Calculated properties

hexagonal La$_3$CuSiS$_7$ (P6$_3$) by rev-vdW-DF2 -> cell volume 532.3 Å³, number of atoms in the cell 24
monoclinic KAg$_3$Se$_2$ (C2/m) by r²SCAN -> volume of the conventional unit cell (Z = 4) 580.3 Å³, volume per atom 24.18 Å³
hexagonal MgY$_2$Se$_4$ (P$\bar{6}$m2) by LDA -> conventional cell volume (7 atoms) 212.3 Å³
orthorhombic PbVO$_3$Cl (Pnma) by r2SCAN+rVV10 -> unit-cell volume 373.2 Å³, number of atoms in the cell 24
monoclinic CaPb$_2$TeO$_6$ (P2$_1$/c) by r²SCAN -> unit cell volume 285.0 Å³, number of formula units Z 2
antifluorite Na$_2$Se (Fm$\bar{3}$m) by vdW-DF-cx -> cell volume V 320.2 Å³, number of atoms in the cell 12
calcite-type MnCO3 by HSE06+D3 (remark: D3 may have made this false) -> unit cell volume (hexagonal axes) 303.6 Å³, number of atoms in the cell 30
monoclinic HfV$_4$O$_6$ (C2) by r2SCAN+U -> unit cell volume (Z = 2) 241.1 Å³
tetragonal Sr$_3$WTe$_5$ (I4/mcm) by r²SCAN -> volume of the conventional unit cell (Z = 4) 1244 Å³
O3-NaRhO$_2$ by PBEsol -> cell volume (hexagonal axes, 12 atoms) 128.4 Å³
triclinic Cd$_4$ZnHgTe$_6$ (P1) by r²SCAN -> unit cell volume (Z = 1) 409.0 Å³
tetragonal IrIn$_4$ (P4/mmm) by r²SCAN -> volume of the unit cell (Z = 1) 122.6 Å³
trigonal MgLa$_3$Al$_2$ (P$\bar{3}$m1) by r²SCAN -> unit cell volume (Z = 2) 345.8 Å³
monoclinic NaAgMgGeO$_4$ (Pc) by r²SCAN -> unit-cell volume (Z = 2) 216.8 Å³
monoclinic ordered In$_{0.5}$Ga$_{0.5}$P$_{0.5}$Sb$_{0.5}$ (P2$_1$/m) by HSE06 -> unit cell volume (8 atoms) 184.9 Å³
rhombohedral PdAlTe$_2$ (R$\bar{3}$m) by r2SCAN+rVV10 -> unit-cell volume (hexagonal axes, 24 atoms) 583.7 Å³